First-principles data

formula; space group; experiment; method; result
WN; Pnma; "WN (phase not stated): density 15940 kg/m³; WN (δ, WC-type, P-6m2): formation enthalpy -24.5 kJ/mol (298 K)"; r2SCAN; "E above hull 215 meV atom⁻¹; E_coh per atom 6.64 eV atom⁻¹; electronic DOS g(EF) 0.35 per eV per atom; Sommerfeld constant without mass enhancement 1.66 mJ/(mol K²); mass per unit volume 16.17 g cm⁻³; spin-orbit-corrected formation energy per atom -0.235 eV atom⁻¹"
orthorhombic CuCo₂La₆; #71; -; r2SCAN; "E above hull 52 meV atom⁻¹; E_coh per atom 4.13 eV atom⁻¹; electronic DOS g(EF) 0.79 per eV per atom; Sommerfeld constant without mass enhancement 16.74 mJ/(mol K²); mass per unit volume 6.82 g cm⁻³"
hexagonal Hf₄SiC₂P; #187; -; r2SCAN; "E above hull 81 meV atom⁻¹; E_coh per atom 7.13 eV atom⁻¹; electronic DOS g(EF) 0.31 per eV per atom; Sommerfeld constant without mass enhancement 5.92 mJ/(mol K²); mass per unit volume 10.79 g cm⁻³; spin-orbit-corrected formation energy per atom -1.036 eV atom⁻¹"
tetragonal Pd₅CoSe; #123; -; r2SCAN; "E above hull 15 meV atom⁻¹; E_coh per atom 4.08 eV atom⁻¹; electronic DOS g(EF) 0.38 per eV per atom; Sommerfeld constant without mass enhancement 6.30 mJ/(mol K²); mass per unit volume 10.17 g cm⁻³"
monoclinic PuY₂CeP₄; #10; -; r2SCAN; "E above hull 6 meV atom⁻¹; E_coh per atom 5.38 eV atom⁻¹; electronic DOS g(EF) 0.53 per eV per atom; Sommerfeld constant without mass enhancement 9.92 mJ/(mol K²); mass per unit volume 5.96 g cm⁻³; spin-orbit-corrected formation energy per atom -1.750 eV atom⁻¹"
tetragonal CoHfLa; #129; -; r2SCAN; "E above hull 142 meV atom⁻¹; E_coh per atom 5.14 eV atom⁻¹; electronic DOS g(EF) 0.93 per eV per atom; Sommerfeld constant without mass enhancement 6.60 mJ/(mol K²); mass per unit volume 9.58 g cm⁻³; spin-orbit-corrected formation energy per atom -0.139 eV atom⁻¹"
tetragonal MgBa₂; #123; -; r2SCAN; "E above hull 16 meV atom⁻¹; E_coh per atom 1.96 eV atom⁻¹; electronic DOS g(EF) 0.96 per eV per atom; Sommerfeld constant without mass enhancement 6.75 mJ/(mol K²); mass per unit volume 3.27 g cm⁻³"
tetragonal Co₂CaSi₂; #129; -; r2SCAN; "E above hull 99 meV atom⁻¹; E_coh per atom 4.62 eV atom⁻¹; electronic DOS g(EF) 0.58 per eV per atom; Sommerfeld constant without mass enhancement 6.85 mJ/(mol K²); mass per unit volume 4.87 g cm⁻³"
monoclinic CuHfSc; #12; -; r2SCAN; "E above hull 78 meV atom⁻¹; E_coh per atom 4.86 eV atom⁻¹; electronic DOS g(EF) 0.75 per eV per atom; Sommerfeld constant without mass enhancement 5.28 mJ/(mol K²); mass per unit volume 8.38 g cm⁻³; spin-orbit-corrected formation energy per atom -0.104 eV atom⁻¹"
orthorhombic RhRu₅Hf₆; #71; -; r2SCAN; "E above hull 17 meV atom⁻¹; E_coh per atom 7.12 eV atom⁻¹; electronic DOS g(EF) 0.37 per eV per atom; Sommerfeld constant without mass enhancement 10.4 mJ/(mol K²); mass per unit volume 13.75 g cm⁻³; spin-orbit-corrected formation energy per atom -0.871 eV atom⁻¹"
orthorhombic AlGa₂Ir₂NiTi₃; #38; -; r2SCAN; "E above hull 5 meV atom⁻¹; E_coh per atom 5.52 eV atom⁻¹; electronic DOS g(EF) 0.17 per eV per atom; Sommerfeld constant without mass enhancement 3.69 mJ/(mol K²); mass per unit volume 9.53 g cm⁻³; spin-orbit-corrected formation energy per atom -0.822 eV atom⁻¹"
triclinic Au₄Pd₇Zr; #2; -; r2SCAN; "E above hull 22 meV atom⁻¹; E_coh per atom 4.36 eV atom⁻¹; electronic DOS g(EF) 0.36 per eV per atom; Sommerfeld constant without mass enhancement 10.1 mJ/(mol K²); mass per unit volume 13.92 g cm⁻³; spin-orbit-corrected formation energy per atom -0.362 eV atom⁻¹"
tetragonal La₅Ge₃F; #140; -; r2SCAN; "E above hull 64 meV atom⁻¹; E_coh per atom 4.94 eV atom⁻¹; electronic DOS g(EF) 0.72 per eV per atom; Sommerfeld constant without mass enhancement 15.21 mJ/(mol K²); mass per unit volume 6.42 g cm⁻³"
Co7Pt; Fm-3m; -; r2SCAN; "E above hull 49 meV atom⁻¹; E_coh per atom 4.85 eV atom⁻¹; electronic DOS g(EF) 0.81 per eV per atom; Sommerfeld constant without mass enhancement 15.28 mJ/(mol K²); mass per unit volume 10.9 g cm⁻³; spin-orbit-corrected formation energy per atom -0.009 eV atom⁻¹"
hexagonal Au₃Zr₅; #193; -; r2SCAN; "E above hull 27 meV atom⁻¹; E_coh per atom 5.30 eV atom⁻¹; electronic DOS g(EF) 0.85 per eV per atom; Sommerfeld constant without mass enhancement 16.00 mJ/(mol K²); mass per unit volume 10.44 g cm⁻³; spin-orbit-corrected formation energy per atom -0.509 eV atom⁻¹"
trigonal IrLa₂; #164; -; r²SCAN+rVV10; "E above hull 53 meV atom⁻¹; E_coh per atom 5.94 eV atom⁻¹; electronic DOS g(EF) 0.80 per eV per atom; Sommerfeld constant without mass enhancement 5.67 mJ/(mol K²); mass per unit volume 7.55 g cm⁻³; spin-orbit-corrected formation energy per atom -0.562 eV atom⁻¹"
rhombohedral Ni₃CuS₈; #148; -; r2SCAN; "E above hull 5 meV atom⁻¹; E_coh per atom 3.82 eV atom⁻¹; electronic DOS g(EF) 0.18 per eV per atom; Sommerfeld constant without mass enhancement 5.0 mJ/(mol K²); mass per unit volume 4.44 g cm⁻³"
tetragonal BiInMg₆; #123; -; r2SCAN; "E above hull 39 meV atom⁻¹; E_coh per atom 1.99 eV atom⁻¹; electronic DOS g(EF) 0.38 per eV per atom; Sommerfeld constant without mass enhancement 7.20 mJ/(mol K²); mass per unit volume 4.24 g cm⁻³; spin-orbit-corrected formation energy per atom -0.107 eV atom⁻¹"
hexagonal GaNiU; #189; Sommerfeld coefficient 44.1 mJ/(mol K²) (single crystal, specific heat), density 11.6 g/cm³ (300 K); r2SCAN; "E above hull 0.0 meV atom⁻¹; E_coh per atom 4.72 eV atom⁻¹; electronic DOS g(EF) 0.51 per eV per atom; Sommerfeld constant without mass enhancement 3.60 mJ/(mol K²); mass per unit volume 11.7 g cm⁻³; spin-orbit-corrected formation energy per atom -0.425 eV atom⁻¹"
orthorhombic Pt₅MnSc₆; #71; -; r2SCAN; "E above hull 26 meV atom⁻¹; E_coh per atom 5.77 eV atom⁻¹; electronic DOS g(EF) 0.54 per eV per atom; Sommerfeld constant without mass enhancement 15.4 mJ/(mol K²); mass per unit volume 9.98 g cm⁻³; spin-orbit-corrected formation energy per atom -1.097 eV atom⁻¹"
La2Mg3Sn2; C2/m; -; r2SCAN; "E above hull 80 meV atom⁻¹; E_coh per atom 3.31 eV atom⁻¹; electronic DOS g(EF) 0.65 per eV per atom; Sommerfeld constant without mass enhancement 10.78 mJ/(mol K²); mass per unit volume 5.06 g cm⁻³; spin-orbit-corrected formation energy per atom -0.528 eV atom⁻¹"
orthorhombic MnBeKSe₃; #63; -; r2SCAN; "E above hull 23 meV atom⁻¹; E_coh per atom 3.60 eV atom⁻¹; electronic DOS g(EF) 0.26 per eV per atom; Sommerfeld constant without mass enhancement 3.72 mJ/(mol K²); mass per unit volume 4.09 g cm⁻³"
Sn3SeS2; P-3m1; -; r²SCAN+rVV10; "E above hull 77 meV atom⁻¹; E_coh per atom 3.64 eV atom⁻¹; electronic DOS g(EF) 0.015 per eV per atom; Sommerfeld constant without mass enhancement 0.18 mJ/(mol K²); mass per unit volume 5.53 g cm⁻³; spin-orbit-corrected formation energy per atom -0.419 eV atom⁻¹"
orthorhombic PtLaCaSi₃; #69; -; r2SCAN; "E above hull 0.0 meV atom⁻¹; E_coh per atom 5.28 eV atom⁻¹; electronic DOS g(EF) 0.20 per eV per atom; Sommerfeld constant without mass enhancement 2.76 mJ/(mol K²); mass per unit volume 5.93 g cm⁻³; spin-orbit-corrected formation energy per atom -0.987 eV atom⁻¹"
monoclinic CoMn₃P₄; #6; -; r2SCAN; "E above hull 25 meV atom⁻¹; E_coh per atom 4.04 eV atom⁻¹; electronic DOS g(EF) 0.23 per eV per atom; Sommerfeld constant without mass enhancement 4.40 mJ/(mol K²); mass per unit volume 5.97 g cm⁻³"
hexagonal Al₆MnSi₂; #189; -; r2SCAN; "E above hull 142 meV atom⁻¹; E_coh per atom 3.76 eV atom⁻¹; electronic DOS g(EF) 0.28 per eV per atom; Sommerfeld constant without mass enhancement 5.94 mJ/(mol K²); mass per unit volume 3.27 g cm⁻³"
Hf2GeAs; R-3m; -; r2SCAN; "E above hull 26 meV atom⁻¹; E_coh per atom 5.77 eV atom⁻¹; electronic DOS g(EF) 0.38 per eV per atom; Sommerfeld constant without mass enhancement 3.56 mJ/(mol K²); mass per unit volume 10.58 g cm⁻³; spin-orbit-corrected formation energy per atom -0.901 eV atom⁻¹"
orthorhombic AlPd₃Ti₂; #65; -; r2SCAN; "E above hull 26 meV atom⁻¹; E_coh per atom 4.88 eV atom⁻¹; electronic DOS g(EF) 0.70 per eV per atom; Sommerfeld constant without mass enhancement 9.84 mJ/(mol K²); mass per unit volume 8.08 g cm⁻³"
In2GaSe4; I-42m; -; r²SCAN+rVV10; "E above hull 107 meV atom⁻¹; E_coh per atom 3.31 eV atom⁻¹; electronic DOS g(EF) 0.33 per eV per atom; Sommerfeld constant without mass enhancement 5.39 mJ/(mol K²); mass per unit volume 5.12 g cm⁻³"
Sr4RhGa; C2/c; -; r2SCAN; "E above hull 92 meV atom⁻¹; E_coh per atom 2.83 eV atom⁻¹; electronic DOS g(EF) 0.43 per eV per atom; Sommerfeld constant without mass enhancement 6.06 mJ/(mol K²); mass per unit volume 4.16 g cm⁻³"
IrB; P63/mmc; -; r2SCAN; "E above hull 36 meV atom⁻¹; E_coh per atom 6.88 eV atom⁻¹; electronic DOS g(EF) 0.14 per eV per atom; Sommerfeld constant without mass enhancement 0.64 mJ/(mol K²); mass per unit volume 16.19 g cm⁻³; spin-orbit-corrected formation energy per atom -0.197 eV atom⁻¹"
orthorhombic Sn₃VNb₁₂; #47; -; r2SCAN; "E above hull 0.0 meV atom⁻¹; E_coh per atom 5.91 eV atom⁻¹; electronic DOS g(EF) 0.98 per eV per atom; Sommerfeld constant without mass enhancement 37.0 mJ/(mol K²); mass per unit volume 8.64 g cm⁻³; spin-orbit-corrected formation energy per atom -0.184 eV atom⁻¹"